DFT-r2SCAN run on ZnGa4Al (C2/c) finished: E_above_hull = 115 meV per atom, cohesive energy of the solid = 2.62 eV atom⁻¹, density of states at the Fermi level = 0.36 per eV per atom, bare Sommerfeld coefficient = 5.04 mJ/(mol K²), calculated density = 5.87 g cm⁻³